orthorhombic AgInTeSe [I212121], Te vacancy (VTe) / HSE06 hybrid DFT (remark: further charges may be stable) / (2+/0) thermodynamic transition level above the valence band edge 0.30 eV / (2+/0) thermodynamic transition level below the conduction band edge 0.65 eV
SbAs3Se6 [P21/m], Er on Sb's site / r2SCAN+rVV10 with HSE06 band edges (remark: 4f levels left out) / (2+/0) thermodynamic transition level above the valence band edge 0.11 eV / (2+/0) thermodynamic transition level below the conduction band edge 0.83 eV
orthorhombic ordered In0.5Al0.5N [Pna21], H interstitial (H_i) / r2SCAN with HSE06 band edges / (+/0) thermodynamic transition level above the valence band edge 2.75 eV / (+/0) thermodynamic transition level below the conduction band edge 0.03 eV
calcite-type indium borate, Ge atom occupying a B lattice site (GeB) / HSE06 hybrid DFT / (+/0) thermodynamic transition level above the valence band edge 4.01 eV / (+/0) thermodynamic transition level below the conduction band edge 0.69 eV / (0/−) thermodynamic transition level above the valence band edge 4.09 eV / (0/−) thermodynamic transition level below the conduction band edge 0.61 eV
orthorhombic lithium orthogermanate [Cmcm], Sb atom occupying a Ge lattice site (SbGe) / HSE06 hybrid DFT / (+/0) thermodynamic transition level above the valence band edge 3.87 eV / (+/0) thermodynamic transition level below the conduction band edge 2.33 eV / (0/−) thermodynamic transition level above the valence band edge 4.68 eV / (0/−) thermodynamic transition level below the conduction band edge 1.51 eV
HfOS [P213], interstitial O / HSE06 hybrid DFT / (2+/0) thermodynamic transition level above the valence band edge 0.58 eV / (2+/0) thermodynamic transition level below the conduction band edge 3.43 eV / (0/2−) thermodynamic transition level above the valence band edge 3.07 eV / (0/2−) thermodynamic transition level below the conduction band edge 0.94 eV
monoclinic ordered Sc0.125Ga0.875N [Cm], Ga-on-N antisite (GaN), 2a position with (x, y, z) = (0.69, 0, 0.0) / HSE06 hybrid DFT (remark: further charges may be stable) / (−/2−) thermodynamic transition level above the valence band edge 3.17 eV / (−/2−) thermodynamic transition level below the conduction band edge 0.21 eV
orthorhombic antimony selenide, Te atom occupying a Sb lattice site (TeSb), 4c lattice site at (0.25, 0.25, 0.44) in reduced coordinates / r2SCAN+rVV10 with HSE06 band edges (remark: further charges may be stable; The perfect crystal gains by a distortion that a defect or a carrier set off in another calculation, so it is probably unstable at 0 K, and these numbers are for the undistorted form) / (+/−) thermodynamic transition level above the valence band edge 0.58 eV / (+/−) thermodynamic transition level below the conduction band edge 0.31 eV
BaBi2O4 [C2/m], O vacancy, site 4i at 0.34 0 0.58 / r2SCAN+rVV10 with HSE06 band edges / (2+/0) thermodynamic transition level above the valence band edge 2.39 eV / (2+/0) thermodynamic transition level below the conduction band edge 1.33 eV
zinc oxide, Mg atom occupying a Zn lattice site neighboring a Sn atom occupying a Zn lattice site (MgZn–SnZn) / r2SCAN meta-GGA (remark: at or just beyond a band edge in HSE06) / (+/0) thermodynamic transition level above the valence band edge 1.55 eV
orthorhombic MoFe2P12 [Pbcn], P vacancy (VP), Wyckoff position 8d at (0.17, 0.02, 0.8) / HSE06 hybrid DFT (remark: further charges may be stable) / (0/−) thermodynamic transition level above the valence band edge 0.53 eV / (0/−) thermodynamic transition level below the conduction band edge 0.11 eV / (−/2−) thermodynamic transition level above the valence band edge 0.55 eV / (−/2−) thermodynamic transition level below the conduction band edge 0.09 eV
Zn3GaAlSe6 [R3], Se vacancy, site 3a at 0 0 0.29 / HSE06 hybrid DFT (remark: further charges may be stable) / (2+/0) thermodynamic transition level above the valence band edge 1.36 eV / (2+/0) thermodynamic transition level below the conduction band edge 1.23 eV / (0/2−) thermodynamic transition level above the valence band edge 2.25 eV / (0/2−) thermodynamic transition level below the conduction band edge 0.33 eV
bixbyite indium oxide [Ia-3], Ga atom occupying an In lattice site neighboring a N atom occupying an O lattice site (GaIn–NO) / r2SCAN meta-GGA / (3+/2+) thermodynamic transition level above the valence band edge 0.45 eV / (2+/+) thermodynamic transition level above the valence band edge 1.11 eV / (+/0) thermodynamic transition level above the valence band edge 1.00 eV / (0/−) thermodynamic transition level above the valence band edge 1.40 eV
orthorhombic AgCd2GaS4 [Pmn21], Cd vacancy (VCd) / r2SCAN with HSE06 band edges (remark: further charges may be stable) / (−/2−) thermodynamic transition level above the valence band edge 1.04 eV / (−/2−) thermodynamic transition level below the conduction band edge 1.18 eV
trigonal FrSc(SeO4)2 [P-3], Zn atom occupying a Sc lattice site (ZnSc) / HSE06 hybrid DFT (remark: further charges may be stable) / (0/−) thermodynamic transition level above the valence band edge 1.05 eV / (0/−) thermodynamic transition level below the conduction band edge 5.17 eV
orthorhombic Ba4B2ON4 [Cmce], B vacancy (VB) / r2SCAN with HSE06 band edges / (3+/2+) thermodynamic transition level above the valence band edge 0.22 eV / (3+/2+) thermodynamic transition level below the conduction band edge 3.78 eV / (2+/+) thermodynamic transition level above the valence band edge 1.44 eV / (2+/+) thermodynamic transition level below the conduction band edge 2.57 eV / (+/0) thermodynamic transition level above the valence band edge 2.66 eV / (+/0) thermodynamic transition level below the conduction band edge 1.34 eV